- MoGeSi (P4/nmm): DFT-r2SCAN electric field gradient V_zz at Mo -8.49 ×10²¹ V/m², electric field gradient asymmetry η at the molybdenum nucleus 0.00, magnitude of C_Q(Mo) 4.51 MHz, highest pure quadrupole resonance frequency of molybdenum 1.35 MHz, electric field gradient V_zz at Ge -2.70 ×10²¹ V/m², electric field gradient asymmetry η at the germanium nucleus 0.00
- BeCoCr4O8 (F-43m): r2SCAN+U crystallographic density D_x 4.97 g/cc, signed distance to the hull of all other phases (positive above) 59 meV per atom
- Sr3Cu2FeO9 (P-3m1): DFT-r2SCAN bulk modulus B_0 148 GPa
- germanium(II) bromide (GeBr2) (P-3m1): TM calculated E_g 2.23 eV
- neodymium monobismuthide (NdBi) (Fm-3m): r2SCAN+rVV10 occupation n_5d per Nd atom 2.0, occupation n_6s per Bi atom 1.6, occupied Bi 6s band centre relative to E_F -10.57 eV, occupation n_6p per Bi atom 3.8, occupied Bi 6p band centre relative to E_F -2.04 eV
- KCuS (Pnma), Zn on Cu's site: r2SCAN+rVV10 with HSE06 band edges FWHM at 300 K of the luminescence from hole capture by a centre of charge 0 0.47 eV
- La3MoO6 (R-3), calculated at 300 K: r2SCAN+U κ_L along a 7.7 W/(m·K), LTC along the b-axis 7.7 W/(m·K), lattice part of the thermal conductivity along c 5.3 W/(m·K)
- Sc2CBi (R-3m): DFT-r2SCAN imaginary part of the dielectric constant due to interband transitions at 0.5 eV 35, imaginary part of the dielectric constant due to interband transitions at 0.75 eV 32, imaginary part of the dielectric constant due to interband transitions at 1 eV 34, imaginary part of the dielectric constant due to interband transitions at 1.25 eV 28, imaginary part of the dielectric constant due to interband transitions at 1.5 eV 12, imaginary part of the dielectric constant due to interband transitions at 2 eV 12
- KZnInP2 (C2/m): r2SCAN+rVV10 ΔH_f -0.43 eV per atom
- Sc3ZnN (Cmcm): DFT-r2SCAN N(E_F) 0.63 per eV per atom
- Tm2Au2In (P4/mbm): DFT-r2SCAN R(450 nm) 45 %, R(550 nm) 55 %, R(633 nm) 69 %, R(650 nm) 69 %
- Ba3ThSe7 (Imm2): r2SCAN+rVV10 shifted to the HSE06 gap calculated absorption edge offset above E_g 0.38 eV, photon energy hν at the 10 per micron onset of direct absorption 2.98 eV, optical absorption coefficient for vertical transitions at a wavelength of 589 nm 0.31 per μm, limiting efficiency of a 0.5-micrometre-thick solar cell based on the direct absorption spectrum 14.8 %
- BaCaAuSi3 (Fmmm): DFT-r2SCAN (ρλ)_max (worst transport axis) 127 ×10⁻¹⁶ Ω m²
- β′-TaRu(110)/monoclinic indium germanate (111): r2SCAN+rVV10 (remark: this method failed a lab check: work of separation) W_sep 3.64 J/m²
- W2InGaO8 (Imm2): DFT-r2SCAN (remark: doubtful: a missing or small moment may come from starting with too little spin, or none) density of electronic states g(E) within roughly 0.4 eV on either side of the Fermi level 0.443 states/eV per atom
- TiSnO4 (Cm), Al substitutional on Ti (Al_Ti), crystallographic site 2a located at 0, 0, 0: r2SCAN with HSE06 band edges PL FWHM (300 K, electron capture, initial charge 0) 0.68 eV
- tetragonal Cr5Si3: DFT-HSE06 cell length a 9.645 angstrom, cell length c 4.664 angstrom; vs lab value: a = 9.16, c = 4.64 Å (tetragonal)
- TaCo2Al (Fm-3m), Li substitutional on Al (Li_Al), substituted fraction x = 1/8: DFT-HSE06 substitutional energy 2.92 eV
- YMg2Ni9 (R-3m): DFT-r2SCAN (remark: without LO-TO splitting) maximum zone-center phonon frequency (no LO-TO splitting) 337 cm-1
- CsRb2CdH5 (I4/mcm), H interstitial (H_i): r2SCAN with HSE06 band edges zero-phonon line (ZPL) for hole capture at q = -1 2.26 eV, Franck-Condon shift d_FC for capture of a hole by a center of charge -1 1.47 eV
- type IV KGdP4O12: DFT-r2SCAN minimum phosphorus–oxygen bond distance d_min 1.48 angstrom, minimum gadolinium–oxygen bond distance d_min 2.32 angstrom, minimum potassium–oxygen bond distance d_min 2.74 angstrom
- Rb4AgNp3O12 (Im-3m): r2SCAN+U occupation n_5f per Np atom 3.6, occupied Np 5f band centre relative to E_F -1.75 eV, occupation n_2p per O atom 4.6, occupied O 2p band centre relative to E_F -2.37 eV
- Ge4SeS3 (P-1), Fe substitutional on Ge (Fe_Ge), atomic position 2i: 0.38, 0.25, 0.88: r2SCAN+rVV10 with HSE06 band edges (remark: further charges may be stable) unpaired-spin count for q = 0 4, unpaired-spin count for q = -1 3, unpaired-spin count for q = -2 4, unpaired-spin count for q = -3 3
- HgCrNpO6 (C2/c): r2SCAN+U Bader partial charge averaged over Hg sites 1.20 e, Bader partial charge averaged over Cr sites 2.06 e, Bader partial charge averaged over Np sites 2.82 e, Bader partial charge averaged over O sites -1.01 e
- Ba2GeTe2Se2 (P21/m), Se antisite on the Ge site (Se_Ge): r2SCAN+rVV10 with HSE06 band edges (remark: further charges may be stable) ε(+2/0) − E_v 0.04 eV, E_c − ε(+2/0) 1.51 eV
- Cs2Rb2KSb2As2 (C2/m): r2SCAN+rVV10 closest As–As contact distance 2.46 angstrom, minimum antimony–arsenic bond distance d_min 2.63 angstrom, minimum rubidium–arsenic bond distance d_min 3.65 angstrom, minimum cesium–arsenic bond distance d_min 3.68 angstrom, minimum potassium–antimony bond distance d_min 3.68 angstrom
- Sr2Pd (I4/mcm), (100) slab, d_slab = 7.4 Å: DFT-PBEsol density of electronic states g(E) within roughly 0.2 eV on either side of the Fermi level 0.483 states/eV per atom
- MoIr3 (P63/mmc), (10-13) slab: DFT-r2SCAN E_vac − E_F 4.89 eV
- YAlIrO6 (P-31c), calculated at 300 K: DFT-r2SCAN Λ_median of heat-carrying phonons 39 nm, thermal-conductivity-weighted median phonon group velocity 3.1 km s⁻¹, median phonon scattering time for heat-carrying modes 12 ps
- CoVO4 (Cmcm), (100) surface, 8.1 Å film: DFT-HSE06 (remark: doubtful) highest spin magnetic moment among all atomic sites 0.761 μ_B
- AlGeO3 (P63/mcm), start: r²SCAN, carriers: holes: G0W0 from r2SCAN, with spin-orbit coupling where it matters, averaged at 300 K, over all directions average hole effective mass (G0W0) 0.70 mₑ
- K2Mg2Be3F12 (P213): DFT-r2SCAN electric field gradient V_zz at Be 0.074 ×10²¹ V/m², electric field gradient asymmetry η at the beryllium nucleus 0.47, magnitude of C_Q(Be) 0.095 MHz, highest pure quadrupole resonance frequency of beryllium 0.049 MHz